Simulation summary

PET-OMAD-S (machine-learned potential) predicts that Al2In6P2Sb5As in Cm (remark: without LO-TO splitting) has a top zone-centre optical mode of 313 cm⁻¹.
r2SCAN+rVV10 predicts that CrO3 (chromic anhydride) in C2/c (remark: without LO-TO splitting) has a top zone-centre optical mode of 1097 cm⁻¹.
r2SCAN+U gives CuCoCrF6 in P-31c (remark: without LO-TO splitting) a top zone-centre optical mode of 540 cm⁻¹.
HSE12s predicts that ZrPb in Cmcm (remark: without LO-TO splitting) has a top zone-centre optical mode of 190 cm⁻¹.
EAM (force field) gives WFe2Ni in P4/mmm (remark: doubtful: it relaxed to a cell whose proportions differ from the given one's by over 8%; without LO-TO splitting) a top zone-centre optical mode of 311 cm⁻¹.
PBEsol predicts that In4AsPSb2 in I-4 (under uniaxial strain of +1% in the [001] direction) (remark: without LO-TO splitting) has a top zone-centre optical mode of 298 cm⁻¹.
EAM (force field) predicts that Mg2Pd2Al in Immm (remark: doubtful: it relaxed to a cell whose proportions differ from the given one's by over 8%; without LO-TO splitting) has a top zone-centre optical mode of 312 cm⁻¹.
r2SCAN gives MgZnS2 in Pmc21 (remark: without LO-TO splitting) a top zone-centre optical mode of 356 cm⁻¹.
PET-OMAD-S (machine-learned potential) gives BaZrN2 in P4/nmm (remark: without LO-TO splitting) a top zone-centre optical mode of 686 cm⁻¹.
r2SCAN predicts that PbZrO4 in I41/a (remark: without LO-TO splitting) has a top zone-centre optical mode of 659 cm⁻¹.
PBEsol predicts that ZrMoZn6 in P4/mmm (remark: without LO-TO splitting) has a top zone-centre optical mode of 228 cm⁻¹.
PET-OMat-S (machine-learned potential) predicts that SrAg5 in F-43m (under 1 GPa) (remark: without LO-TO splitting) has a top zone-centre optical mode of 210 cm⁻¹.